r²SCAN run on Ir₃Si₄ in Pnma, No. 62 finished: lattice vibrational entropy at 50 K = 14.0 J/(mol K), lattice vibrational entropy at 100 K = 49.0 J/(mol K), lattice vibrational entropy at 200 K = 121.1 J/(mol K), lattice vibrational entropy at 298 K = 177.1 J/(mol K), lattice vibrational entropy at 600 K = 289.8 J/(mol K), lattice vibrational entropy at 1000 K = 376.6 J/(mol K)
PBEsol+DMFT run on Ti₅WRu₄ in P4/mmm, No. 123 finished: γ_el = 12.90 mJ/(mol K²)
r²SCAN run on BaMg₂Pd₃ in P6/mmm, No. 191 finished: E_above_hull = 86 meV atom⁻¹, energy of cohesion = 3.55 eV per atom, density of states at the Fermi energy = 0.33 per eV per atom, Sommerfeld constant without mass enhancement = 4.62 mJ/(mol K²), density ρ = 6.74 g/cm^3
r²SCAN+rVV10 run on Ba₂HfSe₂S₂ in I4/mmm, No. 139 finished: lattice vibrational entropy at 50 K = 46.2 J/(mol K), lattice vibrational entropy at 100 K = 119.0 J/(mol K), lattice vibrational entropy at 200 K = 219.1 J/(mol K), lattice vibrational entropy at 298 K = 284.2 J/(mol K), lattice vibrational entropy at 600 K = 403.2 J/(mol K), lattice vibrational entropy at 1000 K = 491.4 J/(mol K)
r²SCAN run on Hf₂Zr₃Zn in P4/mmm, No. 123 finished: E_above_hull = 57 meV atom⁻¹, energy of cohesion = 5.28 eV per atom, density of states at the Fermi energy = 1.23 per eV per atom, Sommerfeld constant without mass enhancement = 17.46 mJ/(mol K²), density ρ = 8.95 g/cm^3, E_form (SOC) = -0.070 eV per atom
r²SCAN run on Sc₄Ru₂CuSn in R3̄m, No. 166 finished: E_above_hull = 82 meV atom⁻¹, energy of cohesion = 5.01 eV per atom, density of states at the Fermi energy = 0.54 per eV per atom, Sommerfeld constant without mass enhancement = 10.24 mJ/(mol K²), density ρ = 6.57 g/cm^3, E_form (SOC) = -0.523 eV per atom
r²SCAN run on La₂Ir₅B₄ in Fmmm, No. 69 finished: E_above_hull = 0.0 meV atom⁻¹, energy of cohesion = 7.01 eV per atom, density of states at the Fermi energy = 0.26 per eV per atom, Sommerfeld constant without mass enhancement = 6.8 mJ/(mol K²), density ρ = 13.36 g/cm^3, E_form (SOC) = -0.789 eV per atom
r²SCAN run on SrRhSi₃ in I4mm, No. 107 finished: E_above_hull = 0.0 meV atom⁻¹, energy of cohesion = 4.87 eV per atom, density of states at the Fermi energy = 0.34 per eV per atom, Sommerfeld constant without mass enhancement = 4.05 mJ/(mol K²), density ρ = 5.04 g/cm^3
r²SCAN+rVV10 run on Al₀.₆Si₀.₄O₁.₀₁₆N₀.₄₅₆ glass (remark: a learned potential made the glass) finished: vibrational contribution to the entropy at room temperature = 1.48 k_B per atom, zero point energy E_ZP = 98.9 meV atom⁻¹
r²SCAN run on Y₂Au₃Al₄Si in P4̄m2, No. 115 finished: E_above_hull = 56 meV atom⁻¹, energy of cohesion = 4.45 eV per atom, density of states at the Fermi energy = 0.34 per eV per atom, Sommerfeld constant without mass enhancement = 7.9 mJ/(mol K²), density ρ = 7.86 g/cm^3, E_form (SOC) = -0.727 eV per atom
r²SCAN run on Y3AsP2 in P-3m1 finished: E_above_hull = 3 meV atom⁻¹, energy of cohesion = 5.52 eV per atom, density of states at the Fermi energy = 0.08 per eV per atom, Sommerfeld constant without mass enhancement = 1.08 mJ/(mol K²), density ρ = 4.75 g/cm^3
r²SCAN+rVV10 run on 42.6Ta₂O₅·21.3Ga₂O₃·36.1TiO₂ glass (remark: a learned potential made the glass) finished: vibrational contribution to the entropy at room temperature = 2.36 k_B per atom, zero point energy E_ZP = 72.5 meV atom⁻¹
r²SCAN run on Ag14AuAl in Amm2 finished: E_above_hull = 26 meV atom⁻¹, energy of cohesion = 2.98 eV per atom, density of states at the Fermi energy = 0.25 per eV per atom, Sommerfeld constant without mass enhancement = 9.3 mJ/(mol K²), density ρ = 10.5 g/cm^3, E_form (SOC) = -0.028 eV per atom
r²SCAN run on YPt₃Zn₂ in P6/mmm, No. 191 finished: E_above_hull = 54 meV atom⁻¹, energy of cohesion = 4.88 eV per atom, density of states at the Fermi energy = 0.43 per eV per atom, Sommerfeld constant without mass enhancement = 6.12 mJ/(mol K²), density ρ = 12.87 g/cm^3, E_form (SOC) = -0.844 eV per atom
r²SCAN run on Zr₇Ru₃ in P6₃mc, No. 186 finished: E_above_hull = 93 meV atom⁻¹, energy of cohesion = 6.21 eV per atom, density of states at the Fermi energy = 0.97 per eV per atom, Sommerfeld constant without mass enhancement = 22.8 mJ/(mol K²), density ρ = 7.58 g/cm^3
r²SCAN+rVV10 run on Hg2NpO4 in P-1 finished: Cv (T = 50 K) = 52.5 J/(mol K), Cv (T = 100 K) = 86.8 J/(mol K), Cv (T = 200 K) = 128.8 J/(mol K), Cv (T = 298 K) = 148.4 J/(mol K), Cv (T = 600 K) = 166.6 J/(mol K), Cv (T = 1000 K) = 171.5 J/(mol K)
r²SCAN+rVV10 run on spinel Ho₂MgSe₄ finished: Cv (T = 50 K) = 64.4 J/(mol K), Cv (T = 100 K) = 122.5 J/(mol K), Cv (T = 200 K) = 158.2 J/(mol K), Cv (T = 298 K) = 166.6 J/(mol K), Cv (T = 600 K) = 172.9 J/(mol K), Cv (T = 1000 K) = 173.6 J/(mol K)
r²SCAN run on Co5MnSe8 in F-43m finished: lattice vibrational entropy at 50 K = 29 J/(mol K), lattice vibrational entropy at 100 K = 118 J/(mol K), lattice vibrational entropy at 200 K = 290 J/(mol K), lattice vibrational entropy at 298 K = 413 J/(mol K), lattice vibrational entropy at 600 K = 647 J/(mol K), lattice vibrational entropy at 1000 K = 823 J/(mol K)
r²SCAN run on Co₃Rh in Pm3̄m, No. 221 finished: E_above_hull = 18 meV atom⁻¹, energy of cohesion = 4.90 eV per atom, density of states at the Fermi energy = 0.81 per eV per atom, Sommerfeld constant without mass enhancement = 7.64 mJ/(mol K²), density ρ = 9.76 g/cm^3
r²SCAN+U run on cubic perovskite rubidium cobalt fluoride (RbCoF3) finished: lattice vibrational entropy at 50 K = 10.5 J/(mol K), lattice vibrational entropy at 100 K = 41.0 J/(mol K), lattice vibrational entropy at 200 K = 99.0 J/(mol K), lattice vibrational entropy at 298 K = 141.5 J/(mol K), lattice vibrational entropy at 600 K = 224.0 J/(mol K), lattice vibrational entropy at 1000 K = 286.5 J/(mol K)
r²SCAN run on SrTcO3 in Pnma finished: lattice vibrational entropy at 50 K = 6.5 J/(mol K), lattice vibrational entropy at 100 K = 27.5 J/(mol K), lattice vibrational entropy at 200 K = 72.0 J/(mol K), lattice vibrational entropy at 298 K = 108.5 J/(mol K), lattice vibrational entropy at 600 K = 185.0 J/(mol K), lattice vibrational entropy at 1000 K = 246.0 J/(mol K)
r²SCAN run on Pd₂Ag₄Au₃ in C2/m, No. 12 finished: E_above_hull = 4 meV atom⁻¹, energy of cohesion = 3.44 eV per atom, density of states at the Fermi energy = 0.27 per eV per atom, Sommerfeld constant without mass enhancement = 5.67 mJ/(mol K²), density ρ = 13.6 g/cm^3, E_form (SOC) = -0.110 eV per atom
r²SCAN+rVV10 run on Pd₂Bi₅ in C2/c, No. 15 finished: E_above_hull = 77 meV atom⁻¹, energy of cohesion = 3.20 eV per atom, density of states at the Fermi energy = 0.45 per eV per atom, Sommerfeld constant without mass enhancement = 7.42 mJ/(mol K²), density ρ = 11.58 g/cm^3, E_form (SOC) = -0.083 eV per atom
r²SCAN run on Nb₂Fe₃Ir in R3̄m, No. 166 finished: E_above_hull = 55 meV atom⁻¹, energy of cohesion = 5.87 eV per atom, density of states at the Fermi energy = 0.95 per eV per atom, Sommerfeld constant without mass enhancement = 13.44 mJ/(mol K²), density ρ = 10.53 g/cm^3, E_form (SOC) = -0.215 eV per atom